Computed values

Q: What does DFT-r2SCAN give for Sc2Mg in Cmcm, #63?
A: The unit cell volume is 287.5 Å³ and the number of atoms in the cell is 12.

Q: What does PET-OMAD-S (machine-learned potential) give for monoclinic CoGe?
A: The unit cell volume (Z = 8) is 204.4 Å³.

Task: estimate the DFT-r2SCAN result for NdZnPO in R-3m.
Answer: conventional cell volume (hexagonal axes, Z = 6) 426.7 Å³

Q: What does PET-OMat-S (machine-learned potential) give for Na2LiAgCl4 in R-3m, #166?
A: The unit cell volume (hexagonal axes, Z = 3) is 513.6 Å³ and the volume per atom is 21.40 Å³.

Q: What does MEAM (force field) give for CoNi3Mn4 in Im-3m, #229?
A: The cell volume (16 atoms) is 185.1 Å³ and the volume per atom is 11.57 Å³.

Task: estimate the DFT-r2SCAN result for ZnBeS2 in Cm.
Answer: unit cell volume (16 atoms) 269.6 Å³

Task: estimate the DFT-HSE06 result for CaScSeS in R3m, #160.
Answer: unit cell volume (hexagonal axes, 12 atoms) 254.2 Å³

Q: What does DFT-HSE06 give for Zr2CO in P4/mmm?
A: The unit cell volume (4 atoms) is 49.22 Å³.

Q: What does r2SCAN+U give for Pb4Ti3TeO13 in R3m?
A: The cell volume V (hexagonal axes) is 835.4 Å³ and the number of formula units Z is 3.

Q: What does DFT (LDA) give for 2H-AlP?
A: The cell volume V (4 atoms) is 80.04 Å³ and the volume per atom is 20.01 Å³.

Q: What does DFT-PBE give for TiSi in Pm-3m, #221?
A: The unit cell volume (Z = 1) is 30.18 Å³.

Q: What does DFT-r2SCAN give for MgAl10O16 in R3m, #160?
A: The cell volume V (hexagonal axes, Z = 3) is 752.5 Å³.

Task: estimate the PET-OMAD-S+D3(BJ) (machine-learned potential) result for Sr3AsBr3 in Pm-3m, #221.
Answer: volume of the unit cell 227.0 Å³ and number of atoms in the cell 7

Task: estimate the DFT-PBE result for Pr3Fe3Ga4Al4 in Immm, #71.
Answer: unit cell volume (Z = 2) 527.0 Å³

Q: What does DFT-r2SCAN give for TaIrCo4 in F-43m, #216?
A: The cell volume is 295.7 Å³ and the number of formula units Z is 4.

Task: estimate the DFT-r2SCAN result for ordered In0.25Ga0.75As in Amm2, #38.
Answer: unit cell volume (16 atoms) 386.5 Å³

Task: estimate the DFT-PBEsol result for face-centered cubic Li.
Answer: unit cell volume 80.75 Å³ and number of atoms in the cell 4

Q: What does PET-OMAD-S (machine-learned potential) give for AlSH in P-6m2, #187?
A: The unit cell volume (3 atoms) is 32.50 Å³ and the volume per atom is 10.83 Å³.

Task: estimate the PET-OMat-S (machine-learned potential) result for VMnP in P4/nmm, #129.
Answer: cell volume V 73.39 Å³, number of atoms in the cell 6 and volume per atom 12.23 Å³

Q: What does DFT-r2SCAN give for LiMgPdAl in R-3m?
A: The cell volume (hexagonal axes, 24 atoms) is 366.0 Å³.

Task: estimate the MACE-MPA-0 (machine-learned potential) result for MoCoSi4 in R-3m, #166.
Answer: conventional cell volume (hexagonal axes, Z = 3) 252.9 Å³

Task: estimate the PBE+U result for Eu2Ag3TaN4 in C2/c, #15.
Answer: unit cell volume (40 atoms) 727.2 Å³

Q: What does SCAN give for Sc3As2Se in P-3m1, #164?
A: The cell volume is 122.9 Å³ and the number of atoms in the cell is 6.

Q: What does OFR2 give for RbNaCaH4 in I4mm?
A: The conventional cell volume (14 atoms) is 254.1 Å³ and the volume per atom is 18.15 Å³.